DFT results

At the r²SCAN+DMFT at 600 K with a fixed double counting, paramagnetic level, Ti4Mn4Al [R-3] (double counting: fixed, bands: r2scan, kelvin: 600) shows a band gap of the paramagnetic state from DMFT of 0.0 eV, a m*/m_band (DMFT) of 1.39, a largest screened local moment along one axis from paramagnetic DMFT of 0.52 μ_B and a largest single-axis instantaneous local moment from dynamical mean-field theory of 1.89 μ_B.

At the PBEsol+DMFT at 600 K with a fixed double counting, paramagnetic level, MgMn7 [Im-3m, no. 229] (double counting: fixed, bands: pbesol, kelvin: 600) shows a band gap of the paramagnetic state from DMFT of 0.0 eV, a largest screened local moment along one axis from paramagnetic DMFT of 3.55 μ_B and a largest single-axis instantaneous local moment from dynamical mean-field theory of 3.70 μ_B.

According to PBEsol+DMFT at 600 K with a fixed double counting, paramagnetic, L10 CoPt has a band gap of the paramagnetic state from DMFT of 0.0 eV, a m*/m_band (DMFT) of 2.98, a linear specific-heat coefficient γ (DMFT, per f.u.) of 41.6 mJ/(mol K²), a largest single-axis instantaneous local moment from dynamical mean-field theory of 1.83 μ_B and a largest screened local moment along one axis from paramagnetic DMFT of 1.35 μ_B. In experiments on CoPt (phase not stated), the band gap is 0 eV (metallic, no gap).

At the r²SCAN+DMFT at 600 K with a fixed double counting, paramagnetic level, Fe5ZnAl9 [I4, no. 79] (double counting: fixed, bands: r2scan, kelvin: 600) shows a band gap of the paramagnetic state from DMFT of 0.0 eV, a m*/m_band (DMFT) of 1.10, a linear specific-heat coefficient γ (DMFT, per f.u.) of 12.1 mJ/(mol K²), a long-time local moment from DMFT of 0.10 μ_B and a largest single-axis instantaneous local moment from dynamical mean-field theory of 1.56 μ_B.